{"compound": "Hf3WCo2Ge3", "space_group": "Amm2", "method": "SevenNet-l3i5 (machine-learned potential)", "cell volume V [Å³]": 287.0, "number of formula units Z": 2, "volume per atom [Å³]": 15.94}
{"compound": "Cd3Hg3S3TeSe2", "space_group": "P31m, trigonal", "method": "PBEsol", "cell volume V (Z = 1) [Å³]": 333.2}
{"compound": "LaCuAl", "space_group": "P-6m2, hexagonal", "method": "optB88-vdW", "cell volume V [Å³]": 68.82, "number of formula units Z": 1}
{"compound": "SnMgGe2N4", "space_group": "Cm, monoclinic", "method": "LDA", "cell volume V (Z = 2) [Å³]": 211.6}